TaPd2In (P4/mmm) / DFT-r2SCAN / cell volume: 67.03 Å³ / number of formula units Z: 1
rhombohedral ZnIn2S4 (R3m) / optB88-vdW+U / cell volume (hexagonal axes, 21 atoms): 489.2 Å³
Sc4RhPt2Ga (R-3m) / DFT-PBEsol / cell volume (hexagonal axes, 24 atoms): 415.6 Å³
V5Mo2Cr2 (P-1) / DFT-r2SCAN / cell volume (9 atoms): 121.4 Å³ / volume per atom: 13.49 Å³
ScInN2 (Cm) / DFT-PBE / cell volume: 243.0 Å³ / number of formula units Z: 4
Al3PAs2 (P3m1) / PET-MAD-S 1.6 (machine-learned potential) / cell volume (Z = 1): 132.6 Å³
Sr2AlFeO6 (Fm-3m) / BEEF-vdW (remark: not the ground state) / cell volume: 448.6 Å³ / number of atoms in the cell: 40
GeSi7C8 (Pm) / GFN1-xTB (tight binding) / cell volume: 182.6 Å³ / number of formula units Z: 1 / volume per atom: 11.41 Å³
Hg2Zn5S7 (I-4m2) / DFT (LDA) / cell volume (Z = 2): 559.8 Å³ / volume per atom: 19.99 Å³
SbAsO3 (R3m) / DFT-HSE06 / cell volume (hexagonal axes, Z = 3): 329.8 Å³
BaZnF4 (Cmc21) / DFT-r2SCAN / cell volume (Z = 4): 355.9 Å³
KAuO2 (Cmcm) / PET-OMAD-S (machine-learned potential) / cell volume (Z = 4): 306.4 Å³